Mg₂SnSiN₄ (Pmn2₁), plane: (1 0 0), donors: 10, acceptors: 10, bias: 0.6, permittivity: 11.3
functional: Kwant, on bands from HSE06 with spin-orbit coupling
remark: or more, with a chosen permittivity of 11.3
zero-bias tunneling resistance: 5 log₁₀ of Ω cm²